DFT results

r2SCAN+rVV10 run on příbramite (copper antimony diselenide) finished: unit cell volume (Z = 4) = 376.8 Å³, volume per atom = 23.55 Å³
MACE-MPA-0 (machine-learned potential) run on TiRhAgSn [F-43m] finished: unit cell volume (16 atoms) = 274.7 Å³